First-principles data

Within r2SCAN+rVV10, MgBaS2 (P21/c) is found to have a Vzz(Ba) of -4.48 ×10²¹ V/m², a η of the EFG at Ba of 0.76, a magnitude of the Ba quadrupole coupling constant of 25.6 MHz, a maximum barium nuclear quadrupole resonance (NQR) frequency of 14.0 MHz, a Vzz(Mg) of -1.02 ×10²¹ V/m² and a η of the EFG at Mg of 0.55.
Within DFT (r2SCAN), Pb2Mg2Rb3Cs (Pm) is found to have an rms displacement of Cs along the a axis at 298 K of 0.225 Å, a root-mean-square displacement of cesium atoms along b at 298 K of 0.204 Å, a Cs c-axis RMS displacement at 298 K of 0.214 Å, an rms displacement of Rb along the a axis at 298 K of 0.234 Å, a root-mean-square displacement of rubidium atoms along b at 298 K of 0.214 Å and a Rb c-axis RMS displacement at 298 K of 0.235 Å.
Mg2Mn3O8 (R-3m) was studied in r2SCAN+U, where its number of 3d electrons per manganese atom in filled states equals 4.8, its VBM-referenced center of mass of the occupied Mn 3d partial DOS equals -3.76 eV, its number of 2p electrons per oxygen atom in filled states equals 5.1 and its VBM-referenced center of mass of the occupied O 2p partial DOS equals -2.65 eV.
KBrF2 (R-3m) was studied in RS-DDH, where its calculated bandgap energy equals 6.9 eV.
Within r2SCAN+SOC, WTiHfN3 (I4mm) is found to have a volume per atom of 11 Å³ per atom.
Within r2SCAN+D3(BJ), Zr4Mg5 (I4/mmm) (-1% biaxial strain in the (110) plane) is found to have an electronic density of states near the Fermi level (within about 0.2 eV) of 0.610 states/eV per atom, a strain energy of 1.391 meV atom⁻¹ and a direction-averaged in-plane stress σip (positive for tension) of -0.997 GPa.
Within r2SCAN with HSE06 band edges, the point defect N(i) in Ga2InN3 (Cmc21) (remark: further charges may be stable) is found to have a no. of unpaired e⁻ (charge +3) of 0.00, a no. of unpaired e⁻ (charge +2) of 1, a no. of unpaired e⁻ (charge +1) of 2 and a no. of unpaired e⁻ (charge 0) of 1.
Within r2SCAN+U, ferberite (iron tungstate) (P2/c) is found to have a formation enthalpy of -2.0 eV per atom. As measured, it has a formation enthalpy of -274.1 kcal/mol (298 K).